Calculated properties

r2SCAN meta-GGA run on BCaSi (P-6m2, #187) finished: Ca-site Vzz = 0.11 ×10²¹ V/m², Ca quadrupolar asymmetry parameter ηQ = 0.00, absolute value of eQV_zz/h at the calcium nucleus = 0.108 MHz, highest nuclear quadrupole resonance frequency of calcium = 0.023 MHz, Si-site Vzz = 0.53 ×10²¹ V/m², Si quadrupolar asymmetry parameter ηQ = 0.00
DFT (PBEsol) run on Ge3Ru2 (P-4c2, #116), under biaxial strain of +3% in the (001) plane, other dimensions fixed finished: E_strain = 34.96 meV atom⁻¹, average in-plane normal stress (+ tensile, − compressive) = 11.55 GPa